DFT results

With r²SCAN+rVV10, we obtain for Hf1 Pb1 S4 Tl2 in C2/c an isochoric heat capacity (50 K) of 89.6 J/(mol K), an isochoric heat capacity (100 K) of 140.8 J/(mol K), an isochoric heat capacity (200 K) of 179.2 J/(mol K), an isochoric heat capacity (298 K) of 189.6 J/(mol K), an isochoric heat capacity (600 K) of 196.8 J/(mol K) and an isochoric heat capacity (1000 K) of 198.4 J/(mol K). Calculations on Cu1 F6 Sn1 in C2/c with r2SCAN meta-GGA yield an isochoric heat capacity (50 K) of 34.4 J/(mol K), an isochoric heat capacity (100 K) of 84.0 J/(mol K), an isochoric heat capacity (200 K) of 140.8 J/(mol K), an isochoric heat capacity (298 K) of 166.4 J/(mol K), an isochoric heat capacity (600 K) of 189.6 J/(mol K) and an isochoric heat capacity (1000 K) of 196.0 J/(mol K). With r²SCAN+rVV10, we obtain for Ag1 As2 F12 in P-1 an isochoric heat capacity (50 K) of 72 J/(mol K), an isochoric heat capacity (100 K) of 138 J/(mol K), an isochoric heat capacity (200 K) of 237 J/(mol K), an isochoric heat capacity (298 K) of 291 J/(mol K), an isochoric heat capacity (600 K) of 348 J/(mol K) and an isochoric heat capacity (1000 K) of 364 J/(mol K). Calculations on Al1 Cd1 Sb1 Se1 in R3m with r²SCAN+rVV10 yield an isochoric heat capacity (50 K) of 37.6 J/(mol K), an isochoric heat capacity (100 K) of 64.8 J/(mol K), an isochoric heat capacity (200 K) of 86.4 J/(mol K), an isochoric heat capacity (298 K) of 93.2 J/(mol K), an isochoric heat capacity (600 K) of 98.0 J/(mol K) and an isochoric heat capacity (1000 K) of 99.2 J/(mol K). Calculations on Nb1 P2 S6 in P1 with r²SCAN+rVV10 yield an isochoric heat capacity (50 K) of 42.3 J/(mol K), an isochoric heat capacity (100 K) of 99.9 J/(mol K), an isochoric heat capacity (200 K) of 162.0 J/(mol K), an isochoric heat capacity (298 K) of 189.9 J/(mol K), an isochoric heat capacity (600 K) of 214.2 J/(mol K) and an isochoric heat capacity (1000 K) of 220.5 J/(mol K). With r2SCAN meta-GGA, we obtain for MgHfRh2 in Fm-3m an isochoric heat capacity (50 K) of 24.0 J/(mol K), an isochoric heat capacity (100 K) of 59.6 J/(mol K), an isochoric heat capacity (200 K) of 85.6 J/(mol K), an isochoric heat capacity (298 K) of 92.8 J/(mol K), an isochoric heat capacity (600 K) of 98.0 J/(mol K) and an isochoric heat capacity (1000 K) of 99.2 J/(mol K). Calculations on Mg1 Sb4 Te7 in P-3m1 with r²SCAN+rVV10 yield an isochoric heat capacity (50 K) of 168 J/(mol K), an isochoric heat capacity (100 K) of 251 J/(mol K), an isochoric heat capacity (200 K) of 286 J/(mol K), an isochoric heat capacity (298 K) of 293 J/(mol K), an isochoric heat capacity (600 K) of 298 J/(mol K) and an isochoric heat capacity (1000 K) of 299 J/(mol K). With r2SCAN meta-GGA, we obtain for Ga-1212 (Sr2YCu2GaO7) an isochoric heat capacity (50 K) of 48 J/(mol K), an isochoric heat capacity (100 K) of 129 J/(mol K), an isochoric heat capacity (200 K) of 224 J/(mol K), an isochoric heat capacity (298 K) of 266 J/(mol K), an isochoric heat capacity (600 K) of 307 J/(mol K) and an isochoric heat capacity (1000 K) of 317 J/(mol K). With r²SCAN+rVV10, we obtain for Gd1 K1 Te2 in R-3m an isochoric heat capacity (50 K) of 53.2 J/(mol K), an isochoric heat capacity (100 K) of 83.6 J/(mol K), an isochoric heat capacity (200 K) of 95.2 J/(mol K), an isochoric heat capacity (298 K) of 97.6 J/(mol K), an isochoric heat capacity (600 K) of 99.2 J/(mol K) and an isochoric heat capacity (1000 K) of 99.6 J/(mol K). Calculations on NaSrBO3 in P21/c with r2SCAN meta-GGA yield an isochoric heat capacity (50 K) of 19.2 J/(mol K), an isochoric heat capacity (100 K) of 54.6 J/(mol K), an isochoric heat capacity (200 K) of 89.4 J/(mol K), an isochoric heat capacity (298 K) of 106.8 J/(mol K), an isochoric heat capacity (600 K) of 131.4 J/(mol K) and an isochoric heat capacity (1000 K) of 142.2 J/(mol K). With r²SCAN+rVV10, we obtain for dicesium trisulfide (Cs2S3) in Cmc21 an isochoric heat capacity (50 K) of 62.5 J/(mol K), an isochoric heat capacity (100 K) of 90.5 J/(mol K), an isochoric heat capacity (200 K) of 109.5 J/(mol K), an isochoric heat capacity (298 K) of 116.5 J/(mol K), an isochoric heat capacity (600 K) of 122.5 J/(mol K) and an isochoric heat capacity (1000 K) of 124.0 J/(mol K). With r²SCAN+rVV10, we obtain for Cu1 O5 S2 in C2/c an isochoric heat capacity (50 K) of 32.0 J/(mol K), an isochoric heat capacity (100 K) of 63.2 J/(mol K), an isochoric heat capacity (200 K) of 112.0 J/(mol K), an isochoric heat capacity (298 K) of 140.0 J/(mol K), an isochoric heat capacity (600 K) of 176.8 J/(mol K) and an isochoric heat capacity (1000 K) of 190.4 J/(mol K). With r2SCAN meta-GGA, we obtain for Ag1 Ba2 Na1 O4 in P4/mmm an isochoric heat capacity (50 K) of 44.0 J/(mol K), an isochoric heat capacity (100 K) of 97.6 J/(mol K), an isochoric heat capacity (200 K) of 151.2 J/(mol K), an isochoric heat capacity (298 K) of 172.8 J/(mol K), an isochoric heat capacity (600 K) of 192.0 J/(mol K) and an isochoric heat capacity (1000 K) of 196.8 J/(mol K). Calculations on tin(IV) selenite (Sn(SeO3)2) in P21/c with r2SCAN meta-GGA yield an isochoric heat capacity (50 K) of 36.9 J/(mol K), an isochoric heat capacity (100 K) of 80.1 J/(mol K), an isochoric heat capacity (200 K) of 135.9 J/(mol K), an isochoric heat capacity (298 K) of 167.4 J/(mol K), an isochoric heat capacity (600 K) of 205.2 J/(mol K) and an isochoric heat capacity (1000 K) of 216.9 J/(mol K). With r²SCAN+U, we obtain for Gd5 O12 V2 in C2 an isochoric heat capacity (50 K) of 59 J/(mol K), an isochoric heat capacity (100 K) of 156 J/(mol K), an isochoric heat capacity (200 K) of 300 J/(mol K), an isochoric heat capacity (298 K) of 374 J/(mol K), an isochoric heat capacity (600 K) of 443 J/(mol K) and an isochoric heat capacity (1000 K) of 462 J/(mol K). Calculations on Fe1 Ge1 O1 S1 in Pca21 with r2SCAN meta-GGA yield an isochoric heat capacity (50 K) of 24.4 J/(mol K), an isochoric heat capacity (100 K) of 50.4 J/(mol K), an isochoric heat capacity (200 K) of 77.6 J/(mol K), an isochoric heat capacity (298 K) of 88.0 J/(mol K), an isochoric heat capacity (600 K) of 96.4 J/(mol K) and an isochoric heat capacity (1000 K) of 98.4 J/(mol K).